First-principles data

According to r²SCAN, tetragonal Heusler Rh2CoSb has a colour CIELAB (L*) of 79, a colour CIELAB (a*) of -2, a colour CIELAB (b*) of 0.00 and a colour CIELAB (C*) of 2.
According to r²SCAN, CdPbTe2 (No. 166) has a bulk modulus of 48 GPa.
At the r2SCAN+U level, Cu2V3W(PO4)6 (No. 1) shows a plasma frequency of 0.23 eV, a rms Fermi velocity of 0.24 ×10⁵ m/s, a resistivity times mean free path of 251 ×10⁻¹⁶ Ω m², a lowest plasma frequency of 0.17 eV, a highest plasma frequency of 0.28 eV and a resistivity times mean free path along best axis of 171 ×10⁻¹⁶ Ω m².
According to r2SCAN+rVV10 with HSE06 band edges, a hexagonal BN(0001)/cubic Ge(110) heterostructure, lattice match 3 has a valence offset (film less substrate) of -2.51 eV and a conduction offset (film less substrate) of 2.33 eV.
At the r2SCAN+rVV10 level, K3Pr2AcS6 (C2/m) shows a hole mass (along a) of 1.1 m_e, a hole mass (along b) of 1.1 m_e and a hole mass (normal to the ab plane) of 3.3 m_e.
At the r²SCAN level, the (110) surface of YMn7O12 (No. 204) (top layer 2 O, then O) shows a work function of 5.0 eV.
According to r2SCAN+U, MgFeCrO4 (No. 91) has a bulk modulus of 192 GPa.
At the r²SCAN level, the (101) surface of La2Pd4GaGe3 (No. 115) shows a surface energy of 1.3 J/m².
At the GGA-PBEsol level, MgInGaO4 (No. 160) (-3% biaxial strain in the (0001) plane) shows a volume of 11 Å³ per atom.
According to r²SCAN, Cd2SnGeP4 (No. 82) has a lattice thermal conductivity along a at 300 K by the Boltzmann equation in r2SCAN of 13.96 W/(m K), a lattice thermal conductivity along b at 300 K by the Boltzmann equation in r2SCAN of 13.96 W/(m K), a lattice thermal conductivity along c at 300 K by the Boltzmann equation in r2SCAN of 12.96 W/(m K), a free path beyond which half of the heat is carried at 300 K by the Boltzmann equation in r2SCAN of 331.8 nm, a mean lattice thermal conductivity with one isotope of each element at 300 K by the Boltzmann equation in r2SCAN of 14.23 W/(m K) and a share of the heat-carrying phonons' scattering that is by four-phonon collisions at 300 K by the Boltzmann equation in r2SCAN of 14.8 %.
At the HSE level, the (001) surface of ZrBi (No. 198) (8.6 Å film) shows a density of states within about 0.4 eV of the Fermi level of 0.437 states/eV per atom.
According to MACE-MPA-0 (machine-learned potential), Nb2Ni7 (No. 12) (+3% shear strain between [100] and [010]) has an energy relative to the unstrained cell of 3.438 meV/atom and a shear stress of 2.969 GPa.
At the PBEsol+DMFT at 600 K level, Mg4VO5 (No. 87) shows a magnetic ions' share of the states at the poorer edge of the gap by DMFT, taken as 0 if there is no gap or a wide band sets it of 0.00 %.
According to r²SCAN, the (114) surface of CuSc6N4 (No. 139) has a surface energy of 1.5 J/m².
According to r²SCAN, AgBe4SbO7 (No. 186) has a mean Bader basin volume (Ag) of 16.0 Å³, a mean Bader basin volume (Be) of 1.4 Å³, a mean Bader basin volume (Sb) of 8.5 Å³ and a mean Bader basin volume (O) of 12.1 Å³.
At the r2SCAN+rVV10 level, the (101) surface of Ag2CuSnSe4 (No. 82) (top layer Ag, then Se) shows a work function of 5.2 eV.
At the r²SCAN level, BaHf(BO3)2 (R-3c) shows an isochoric specific heat at 298 K of 0.377 J/(g K).
At the r²SCAN level, Ca2Pd3Sb2 (C2/m) shows a states at Fermi level with spin-orbit coupling of 0.41 per eV per atom.
At the r2SCAN+SOC level, Sr2Fe2OS2Cl2 (I4/mmm) (-2% uniaxial strain along [001]) shows a density of states within about 0.2 eV of the Fermi level of 0.354 states/eV per atom, a largest spin moment on one atom of 3.571 μB and a largest orbital moment on one atom, in size of 0.039 μB.
At the r²SCAN level, MgNi7Sb2 (No. 139) shows a unscreened plasma energy of free electrons of 4.19 eV, a lowest plasmon of 16.53 eV, a plasmonic quality −ε1/ε2 at 633 nm of 0.68, a sunlight absorbed by an opaque piece of 34 %, a daylight through a 10 nm film of 27 % and a width of hyperbolic range of 0.00 eV.
At the GGA-PBEsol level, In2CN2O2 (P63/mmc) shows an elastic constant C33 of 224.9 GPa, an elastic constant C44 of 13.18 GPa, a Poisson's ratio (Hill average) of 0.434, a longitudinal speed of sound in a polycrystal of 5.396 km/s, a transverse speed of sound in a polycrystal of 1.843 km/s and an elastic Debye temperature of 269.0 K.
According to r2SCAN+U, chromium orthovanadate-III has an energy above hull of 0.0 meV/atom and a density of 4.01 g/cm³.
According to HSE, SrPa2O6 (No. 71) has a theoretical least direct gap of 4.56 eV and a theoretical band gap with spin-orbit coupling of 4.45 eV.
At the r2SCAN + spin-orbit coupling level, p-type carriers in AgAlP2Se6 (No. 5) shows a Seebeck coefficient at 600 K (doping 1e+18 per cm³) of 609 μV/K, a Seebeck coefficient at 600 K (doping 1e+19 per cm³) of 414 μV/K, a Seebeck coefficient at 600 K (doping 1e+20 per cm³) of 238 μV/K and a Seebeck coefficient at 600 K (doping 1e+21 per cm³) of 118 μV/K.